Compound	Symmetry	Method	Result
tetragonal AlAg₂BSe₄	I4̄	r2SCAN	volume of the unit cell (16 atoms) 349.0 Å³; volume per atom 21.82 Å³
orthorhombic zirconium germanate	Cmmm	PET-OMAD-S (machine-learned potential)	volume of the unit cell (Z = 2) 133.2 Å³
monoclinic niobium(V) oxide	P2/m	PBEsol	volume of the unit cell 96.10 Å³; number of atoms in the cell 7; volume per atom 13.73 Å³
tetragonal Ti₂SnPb₃O₉	P4mm	SevenNet-l3i5 (machine-learned potential)	volume of the unit cell (Z = 1) 217.9 Å³